First-principles data

trigonal SrErIO6 (P-31c, #163) was studied in DFT (r2SCAN) (remark: 4f levels left out), where its energy above the convex hull equals 0.0 meV/atom, its density ρ equals 5.82 g/cm3 and its E_form (SOC) equals -2.097 eV per atom.
Within r2SCAN shifted to the HSE06 gap+SOC, Ba2BiAt (R-3m) is found to have a calculated absorption onset relative to the band gap of 0.22 eV, a photon energy hν at the 10 per micron onset of direct absorption of 1.74 eV, a linear absorption coefficient (direct transitions, 589 nm) of 17 per μm and an ideal PCE at 0.5 μm absorber thickness (direct transitions only) of 24.5 %.